First-principles data

| Compound | Symmetry | System | Functional | Remark | Result |
|---|---|---|---|---|---|
| GaCe<sub>3</sub> | Pm-3m, cubic | - | r2SCAN | has imaginary modes | largest imaginary phonon frequency -26 cm^-1; largest phonon frequency in the Brillouin zone 131 cm^-1 |
| AgPd<sub>2</sub> | C2/m, monoclinic | - | r2SCAN | metallic, and in good metals electrons carry most of the heat | Pugh's ratio B/G 3.39; compressional wave velocity 4.32 km/s; transverse speed of sound 1.99 km/s; average sound speed v<sub>avg</sub> 2.24 km/s; T<sub>D</sub> 266 K; minimum lattice thermal conductivity 0.74 W/m·K |
| Tl<sub>2</sub>KCl<sub>4</sub> | C2/m, monoclinic | - | r²SCAN+rVV10 | - | Cl 3p-band center vs. VBM (occupied states) -1.91 eV |
| (110)-oriented Al<sub>3</sub>Fe<sub>4</sub>Ge surface | P4/mmm, tetragonal | Al3Fe4Ge termination above Al3Fe4Ge | r2SCAN | - | outward shift δz of outer Al atoms with respect to mid-slab 0.16 Å; outward shift δz of outer Ge atoms with respect to mid-slab 0.40 Å |
| Ta<sub>5</sub>Si<sub>3</sub>(101) on a Ta<sub>2</sub>O<sub>5</sub>(100) substrate | - | - | r²SCAN+rVV10 with HSE06 band edges | this method failed a lab check: a barrier's change between two metals on one substrate | electron injection barrier 0.73 eV; hole injection barrier 3.96 eV |
| Zn<sub>11</sub>HfMg | C2/m, monoclinic | - | r2SCAN | - | interband ε<sub>2</sub> at 0.5 eV 55; interband ε<sub>2</sub> at 0.75 eV 44; interband ε<sub>2</sub> at 1 eV 42; interband ε<sub>2</sub> at 1.25 eV 35; interband ε<sub>2</sub> at 1.5 eV 34; interband ε<sub>2</sub> at 2 eV 38 |
| Ba<sub>4</sub>Sb<sub>2</sub>O | I4mm, tetragonal | elements: metals | r2SCAN | another defect is cheaper | lowest antisite pair formation energy 6.62 eV |
| Ga<sub>3</sub>IrZr<sub>2</sub> | Cm, monoclinic | 193Ir Mössbauer spectrum | r2SCAN | - | isomer shift at Ir nuclei with respect to a metallic Ir absorber 0.57 mm/s |
| CaPt2SnSi | P4/nmm | - | r2SCAN | - | 11 component of the elastic stiffness tensor in Voigt notation 170 GPa; 12 component of the elastic stiffness tensor in Voigt notation 67.6 GPa; 13 component of the elastic stiffness tensor in Voigt notation 108 GPa; 33 component of the elastic stiffness tensor in Voigt notation 180 GPa; 44 component of the elastic stiffness tensor in Voigt notation 38.7 GPa; 66 component of the elastic stiffness tensor in Voigt notation 23.6 GPa |
| BiThSb | I4/mmm, tetragonal | - | PBEsol | - | mass density 10.41 g/cm³; E<sub>hull</sub> (compound itself excluded from the hull) 28 meV per atom; N(E<sub>F</sub>) 0.33 per eV per atom |
| Sr2GeSe4 | P21 | - | r²SCAN+rVV10 and r²SCAN | signs depend on the cell's orientation | piezoelectric strain coefficient d<sub>34</sub> 2.7 pC/N; piezoelectric strain coefficient d<sub>36</sub> 1.1 pC/N |
| Bi2Ge3O9 | P63/m | Sn on Bi's site | HSE06 | - | E(0/+) - E<sub>VBM</sub> 1.92 eV; E<sub>CBM</sub> - E(0/+) 2.61 eV; E(-/0) - E<sub>VBM</sub> 2.21 eV; E<sub>CBM</sub> - E(-/0) 2.32 eV |